Calculated properties

beta-LiAl (space group Fd-3m), +2% biaxial strain in the (001) plane
functional: DFT (PBEsol)
ρ: 1.756 g/cm³
nearest-neighbor distance averaged over all atoms: 2.753 Å
shortest Al–X distance (X in the first shell): 2.753 Å
maximum first-shell bond length around aluminum: 2.753 Å
strain perpendicular to the (001) plane: -2.291 %
experimental value: unstrained LiAl (δ, cubic, Fd-3m): density = 1.725 g/cm³

CaRu2GeAs (space group No. 107)
functional: r²SCAN+rVV10
ρ: 7.28 g/cm³
E_hull (compound itself excluded from the hull): -15 meV per atom
cohesive energy per atom: 5.21 eV per atom
DOS at the Fermi level: 0.53 per eV per atom

cubic GeTe (space group No. 225)
functional: r2SCAN meta-GGA
ρ: 6.23 g/cm³
cohesive energy per atom: 3.07 eV per atom
experimental value: density = 6.14 g/cm³ (halite); GeTe (R3m): cohesive energy = 589 kJ/mol (heats of formation)

PNH3Br3 (space group P-1)
functional: r²SCAN+D4
ρ: 2.94 g/cm³

ZrMnSb (space group No. 216)
functional: DFT (PBE)
ρ: 7.23 g/cm³
E_hull (compound itself excluded from the hull): 273 meV per atom
cohesive energy per atom: 4.48 eV per atom
DOS at the Fermi level: 1.39 per eV per atom

CaCo2B2 (space group No. 139)
functional: r2SCAN meta-GGA
ρ: 4.82 g/cm³
cohesive energy per atom: 5.13 eV per atom
DOS at the Fermi level: 0.16 per eV per atom

Fe3NiN (space group Pm-3m)
functional: DFT (PBE)
ρ: 7.44 g/cm³
E_hull (compound itself excluded from the hull): 27 meV per atom
cohesive energy per atom: 5.01 eV per atom
DOS at the Fermi level: 0.92 per eV per atom

Y2Ir (space group No. 62)
functional: r2SCAN meta-GGA
ρ: 8.37 g/cm³
E_hull (compound itself excluded from the hull): 27 meV per atom
cohesive energy per atom: 5.86 eV per atom
DOS at the Fermi level: 1.00 per eV per atom

HfOsTe (space group F-43m)
functional: rev-vdW-DF2
ρ: 13.12 g/cm³
DOS at the Fermi level: 0.083 per eV per atom

Li3Be3SiAs2 (space group P-6m2)
functional: r2SCAN meta-GGA
ρ: 2.94 g/cm³
cohesive energy per atom: 3.24 eV per atom
DOS at the Fermi level: 0.193 per eV per atom

Ti2GeC MAX phase (space group No. 194)
functional: r2SCAN meta-GGA
ρ: 5.63 g/cm³
E_hull (compound itself excluded from the hull): -9 meV per atom
cohesive energy per atom: 6.10 eV per atom
DOS at the Fermi level: 0.39 per eV per atom
experimental value: density = 5.68 g/cm³ (theoretical density from lattice parameters)

TlCa3F4 (space group No. 123)
functional: DFT (PBE)
ρ: 4.47 g/cm³
E_hull (compound itself excluded from the hull): 58 meV per atom
cohesive energy per atom: 4.54 eV per atom
DOS at the Fermi level: 0.27 per eV per atom

KOH·2H2O (space group No. 74)
functional: r²SCAN+rVV10
ρ: 1.96 g/cm³
E_hull (compound itself excluded from the hull): -4 meV per atom
cohesive energy per atom: 3.61 eV per atom

Mn2NiSi6 (space group No. 65), no spin
functional: DFT (PBE)
ρ: 4.83 g/cm³
cohesive energy per atom: 4.74 eV per atom
DOS at the Fermi level: 0.37 per eV per atom

NiO2 (space group No. 58), no spin
functional: r²SCAN+rVV10
ρ: 5.94 g/cm³
cohesive energy per atom: 4.39 eV per atom
DOS at the Fermi level: 0.199 per eV per atom

YNi2Zn (space group No. 225)
functional: r2SCAN meta-GGA
ρ: 7.41 g/cm³
E_hull (compound itself excluded from the hull): 190 meV per atom
cohesive energy per atom: 3.95 eV per atom
DOS at the Fermi level: 0.69 per eV per atom

Li2CuP (space group P63/mmc)
functional: r²SCAN+rVV10
ρ: 3.40 g/cm³
E_hull (compound itself excluded from the hull): -47 meV per atom
cohesive energy per atom: 3.35 eV per atom
DOS at the Fermi level: 0.09 per eV per atom

KReO4 (space group No. 63)
functional: r²SCAN+rVV10
ρ: 4.56 g/cm³
E_hull (compound itself excluded from the hull): 58 meV per atom
cohesive energy per atom: 5.39 eV per atom
experimental value: KReO4 (tetragonal, I41/a): density = 4.68 g/cm³

AgOCN (space group No. 11)
functional: r²SCAN+rVV10
ρ: 4.44 g/cm³
E_hull (compound itself excluded from the hull): 237 meV per atom
cohesive energy per atom: 4.91 eV per atom
experimental value: density = 4 g/cm³ (cyanate)

KPt3B2 (space group No. 191)
functional: r2SCAN meta-GGA
ρ: 12.21 g/cm³
cohesive energy per atom: 5.36 eV per atom
DOS at the Fermi level: 0.22 per eV per atom

Au2In (space group No. 62)
functional: r2SCAN meta-GGA
ρ: 14.43 g/cm³
E_hull (compound itself excluded from the hull): 5 meV per atom
cohesive energy per atom: 3.26 eV per atom
DOS at the Fermi level: 0.28 per eV per atom

LiAu3Pb3Bi (space group No. 186)
functional: r2SCAN meta-GGA
ρ: 11.55 g/cm³
cohesive energy per atom: 2.98 eV per atom
DOS at the Fermi level: 0.38 per eV per atom

Cd3GaSb3 (space group C2221)
functional: r²SCAN+rVV10
ρ: 6.29 g/cm³
cohesive energy per atom: 2.15 eV per atom
DOS at the Fermi level: 0.255 per eV per atom

V2RuSi (space group F-43m)
functional: r2SCAN meta-GGA
ρ: 7.37 g/cm³
E_hull (compound itself excluded from the hull): 87 meV per atom
cohesive energy per atom: 5.63 eV per atom
DOS at the Fermi level: 0.56 per eV per atom